Simulation summary

Within PET-OMat-S (machine-learned potential), CaCr4MnSe8 (F-43m) (+1% [111] uniaxial strain) is found to have a min. optical phonon freq. at Γ (imag. as negative) of 74.35 cm-1. AgTi2Zn (P4/mmm) was studied in r²SCAN, where its ε2^inter(3 eV) equals 12 and its ε2^inter(5 eV) equals 6.5. Mg4SeTe4Zn (Cm) ((001) in-plane biaxial strain of +2.25%, no out-of-plane cell relaxation) was studied in HSE, where its theoretical lowest direct bandgap equals 2.695 eV, its energy difference ΔE with respect to the unstrained lattice equals 8.694 meV per atom and its ⟨σ∥⟩ (tension positive) equals 1.895 GPa. FeIrRh (P3m1) was studied in r²SCAN, where its ε′(633 nm) equals -17 and its Im(ε) at 633 nm equals 31. Within HSE, F_O in AlGaO3 (Pna21) (4a position with (x, y, z) = (0.15, 0.83, 0.82)) is found to have an ε(0/+1) − Ev of 5.26 eV and an Ec − ε(0/+1) of 0.02 eV. CuF8Li6 (I4/mmm) was studied in r²SCAN, where its volume equals 9.0 Å³ per atom. Ta2MoPd (P4/mmm) was studied in r²SCAN, where its C11 equals 346 GPa, its C12 equals 182 GPa, its C13 equals 168 GPa, its C33 equals 312 GPa, its C44 equals 74.6 GPa and its C66 equals 64.5 GPa. AgCu2F8Tl (I422) was studied in r²SCAN+U, where its n(Tl 6s) per atom summed over filled states equals 0.6, its thallium 6s band centre (filled states only, valence band top at zero) equals -7.17 eV, its n(Tl 6p) per atom summed over filled states equals 0.5, its thallium 6p band centre (filled states only, valence band top at zero) equals -5.15 eV, its n(Ag 4d) per atom summed over filled states equals 9.9 and its silver 4d band centre (filled states only, valence band top at zero) equals -0.30 eV. Within r²SCAN, O4ScSe (Pc) is found to have a mean Bader atomic volume of scandium of 9.2 Å^3, a mean Bader atomic volume of selenium of 11.4 Å^3 and a mean Bader atomic volume of oxygen of 16.0 Å^3. K6FeF12 (R-3) was studied in r²SCAN+U, where its E_VBM − E_VBM(opposite spin) equals 0.83 eV. Within r²SCAN, AlIn3LiSb3Sn (Cm) is found to have a formation enthalpy of -0.25 eV atom⁻¹. GaPd6SnSr2 (C2/m) was studied in r²SCAN, where its ρλ figure of merit along the worst transport axis equals 29.6 ×10⁻¹⁶ Ω m². The (10-14) surface of SrZr4(AsO4)6 (R-3) (ending in O over Zr2O2) was studied in r²SCAN, where its out-of-plane displacement of outer oxygen atoms (positive away from the slab centre) equals -0.05 Å. Within HSE, C15H11BrN2O (P-1) is found to have a theoretical energy gap of 3.73 eV. Within r²SCAN+rVV10 with HSE06 band edges, monolayer WSe2 on Ga(010) (remark: this method failed a lab check: a barrier's change between two contacts, against spectra) is found to have an Ec − EF at the interface of 0.817 eV and an EF − Ev at the interface of 0.932 eV. Within r²SCAN, In4Ni2Sc3 (P-6) is found to have an ε2^inter(0.5 eV) of 16, an ε2^inter(0.75 eV) of 19, an ε2^inter(1 eV) of 37, an ε2^inter(1.25 eV) of 33, an ε2^inter(1.5 eV) of 30 and an ε2^inter(2 eV) of 25.